Computed values

With SCAN, we obtain for MoBr3 [Pmmn] a unit cell volume of 489.6 Å³, a number of formula units Z of 4 and a volume per atom of 30.60 Å³. With DFT-PBE, we obtain for InSbTe3 [Cc, no. 9] a unit cell volume (Z = 4) of 770.7 Å³. Calculations on rock-salt BaSe [Fm-3m] with revPBE yield a cell volume of 304.0 Å³ and a number of formula units Z of 4. With rigid-ion Morse (force field), we obtain for BaSr3Mg2Si4O14 [Cm] a cell volume V of 711.2 Å³ and a number of formula units Z of 2. Calculations on YBi3(AsO4)4 [P-4] with r2SCAN+rVV10 yield a unit cell volume (Z = 1) of 295.0 Å³. Calculations on Au3Ag2In [Pmmn] with PET-MAD-S 1.6 (machine-learned potential) yield a conventional cell volume (Z = 2) of 219.3 Å³. With MACE-MPA-0 (machine-learned potential), we obtain for NaPb [P4/mmm, no. 123] a cell volume (2 atoms) of 58.39 Å³ and a volume per atom of 29.20 Å³. Calculations on Sn2SSe [Pmm2] with DFT (LDA) yield a unit cell volume of 98.25 Å³ and a number of atoms in the cell of 4. With rev-vdW-DF2, we obtain for Mo2VReTe8 [Imm2, no. 44] a unit cell volume of 602.9 Å³ and a number of formula units Z of 2. With r2SCAN+rVV10, we obtain for rhenium(IV) chloride [P2/m, no. 10] a volume of the conventional unit cell of 116.1 Å³, a number of atoms in the cell of 5 and a volume per atom of 23.22 Å³. Calculations on Li2LaSbSe4 [C2, no. 5] with DFT-r2SCAN yield a cell volume V of 408.5 Å³, a number of formula units Z of 2 and a volume per atom of 25.53 Å³. With DFT-r2SCAN, we obtain for Na3Li4SrAg2Mg2Te8 [C2, no. 5] a unit cell volume (Z = 2) of 1123 Å³. With DFT-PBEsol, we obtain for Mg2Pb5S4Se3 [R3m, no. 160] a volume of the unit cell (hexagonal axes) of 1029 Å³ and a number of atoms in the cell of 42. Calculations on Hf2ZnC [Cmcm, no. 63] with DFT-r2SCAN yield a volume of the unit cell (Z = 4) of 250.1 Å³. Calculations on NdZnAsO [P4/nmm, no. 129] with r2SCAN+rVV10 yield a cell volume (8 atoms) of 145.3 Å³. With SOGGA11, we obtain for WRu2Cu [Pmmm, no. 47] a volume of the conventional unit cell (Z = 1) of 56.57 Å³.